DFT results

We ran r²SCAN on IrLa₂SrO₆(101̄) surface [P2₁/c] (O-terminated, with O and O beneath) and found that its out-of-plane displacement of outer oxygen atoms (positive away from the slab centre) is -0.29 Å.

We ran r²SCAN+U on FeBa₂O₄(011) surface [P2₁/c] (O-terminated, with BaO₂ beneath) and found that its out-of-plane displacement of outer oxygen atoms (positive away from the slab centre) is -0.14 Å.

When WLa₆O₁₂(112̄0) surface [R3̄] (La-terminated, with O beneath) is calculated with r²SCAN, the out-of-plane displacement of outer lanthanum atoms (positive away from the slab centre) is -0.15 Å.

When Bi₂Co₂NbSc(100) surface [Pmn2₁] (Bi2Co2NbSc-terminated, with Bi2Co2NbSc beneath) is calculated with r²SCAN, the out-of-plane displacement of outer scandium atoms (positive away from the slab centre) is -0.06 Å, the out-of-plane displacement of outer niobium atoms (positive away from the slab centre) is -0.28 Å and the out-of-plane displacement of outer bismuth atoms (positive away from the slab centre) is 0.26 Å.